Computed values

* AlMn2Nb (Fm-3m): DFT-PBE unit cell volume (16 atoms) 215.8 Å³